First-principles data

[r²SCAN] orthorhombic MgZn2Ga7 (space group Cmmm, orthorhombic): real part of the dielectric function at 633 nm = -38, imaginary part of the relative permittivity at 633 nm = 44